formula & symmetry & functional & result \\
\hline
PtAl₄ & #166 & PBEsol & unit cell volume (hexagonal axes, Z = 3) 235.6 Å³ \\
CoGaAl2 & Cmcm & r²SCAN & unit cell volume 221.6 Å³; number of atoms in the cell 16 \\